Simulation summary

[PBE-D3(BJ)] ferrierite-type SiO2 at 261 K and 2.1 bar: framework energy relative to the quartz phase = 10.3 kJ/mol per T